Calculations on CrGaO₃ (space group C2/c, monoclinic) with r2SCAN+U yield a total magnetic moment per formula unit of 0.00 μB.
With r2SCAN+rVV10, we obtain for Sb2S3 (space group Cmc21) a total magnetic moment per formula unit of 0.00 μB.
Calculations on Y3TiO6 (space group R3) with r2SCAN+D3(BJ)-ATM (remark: another spin order may be lower) yield a total magnetic moment per formula unit of 1.0 μB.
Calculations on AgHg2GaS4 (space group I-42m) with r2SCAN+rVV10 yield a total magnetic moment per formula unit of 0.00 μB.
Calculations on LiY4RhSi4 (space group P21/m) with r2SCAN yield a total magnetic moment per formula unit of 0.72 μB.
Calculations on F₃N₂Pd₂ (space group C2/m, monoclinic) with r2SCAN+rVV10 yield a total magnetic moment per formula unit of 0.00 μB.
With HSE06, we obtain for Al₂BeN₄Si (space group I4̄2m, tetragonal) a total magnetic moment per formula unit of 0.00 μB.
With PBEsol, we obtain for AgIn₄NaSn (space group P4/mmm, tetragonal) a total magnetic moment per formula unit of 0.00 μB.
With r2SCAN, we obtain for RbBF4 (space group Imm2) a total magnetic moment per formula unit of 0.00 μB.
Calculations on Au₆Sr₂Zn₃ (space group R3̄c, rhombohedral) with r2SCAN yield a total magnetic moment per formula unit of 0.00 μB.
Calculations on α-manganese monosulfide with r2SCAN yield a total magnetic moment per formula unit of 0.00 μB.
With HSE12s, we obtain for CrGeS2 (space group R-3m) (remark: not the ground state) a total magnetic moment per formula unit of 3.03 μB.
With r2SCAN, we obtain for Ca₃O₈Pb₂Sr₃ (space group R3m, rhombohedral) a total magnetic moment per formula unit of 0.00 μB.
Calculations on AlSrZn₄ (space group Cmmm, orthorhombic) with r2SCAN yield a total magnetic moment per formula unit of 0.00 μB.
With r2SCAN, we obtain for CuMg₁₄MnO₁₆ (space group P4/mmm, tetragonal) (remark: doubtful) a total magnetic moment per formula unit of 5.16 μB.
With r2SCAN, we obtain for magnesium ferrite (space group R3m, rhombohedral) a total magnetic moment per formula unit of 0.00 μB.
Calculations on Fe₂WZr (space group P4/mmm, tetragonal) with r2SCAN+SOC (remark: another spin order may be lower) yield a total magnetic moment per formula unit of 2.33 μB.
With r2SCAN+rVV10, we obtain for LaS₄Sc₂ (space group Cmcm, orthorhombic) a total magnetic moment per formula unit of 0.00 μB.
Calculations on Nb4CrFeB4 (space group P4/m) with LDA (remark: another spin order may be lower) yield a total magnetic moment per formula unit of 1.5 μB.
Calculations on CuCrS2 (space group R3m) with r2SCAN+rVV10 yield a total magnetic moment per formula unit of 0.00 μB.
With r2SCAN, we obtain for Nb₆PdRh (space group Pm3̄, cubic) a total magnetic moment per formula unit of 0.00 μB.
With optB88-vdW, we obtain for hexavanadium tridecaoxide (space group C2/m, monoclinic) a total magnetic moment per formula unit of 3.98 μB.
Calculations on chromium trichloride (space group C2/m, monoclinic) with PBE+D3 (remark: D3 may have made this false) yield a total magnetic moment per formula unit of 3.0 μB.
With r2SCAN+rVV10, we obtain for Mo₃Nb₂O₁₄ (space group Cm, monoclinic) a total magnetic moment per formula unit of 0.00 μB.
Calculations on Tc₃Ti (space group I4/mmm, tetragonal) with r2SCAN yield a total magnetic moment per formula unit of 0.00 μB.
With r2SCAN+U, we obtain for perovskite CrInO₃ a total magnetic moment per formula unit of 0.00 μB.
With r2SCAN, we obtain for Ti4CuGe (space group I422) a total magnetic moment per formula unit of 0.00 μB.
With r2SCAN, we obtain for IrPrZr (space group P4/nmm, tetragonal) (remark: 4f moments left out) a total magnetic moment per formula unit of 0.00 μB.
Calculations on Al₄AsFe₉La₆ (space group I4/mcm, tetragonal) with r2SCAN yield a total magnetic moment per formula unit of 0.00 μB.
With r2SCAN, we obtain for Co₃MgTi₂ (space group P4/mmm, tetragonal) a total magnetic moment per formula unit of 1.43 μB.
With optB88-vdW, we obtain for Co₆FePt₇ (space group P4/mmm, tetragonal) (remark: another spin order may be lower) a total magnetic moment per formula unit of 16.58 μB.
Calculations on Gd2Re3Ge2Si2 (space group P21/c) with PBE+U (remark: another spin order may be lower) yield a total magnetic moment per formula unit of 14.01 μB.